First-principles data

Compound  Symmetry  Case  Functional  Energy relative to the unstrained cell [meV/atom]  Uniaxial stress, positive in tension [GPa]
ZrGeO₄  Cmmm  uniaxial [100] strain of -1.5%  rigid-ion Morse (force field)  2.859  -5.547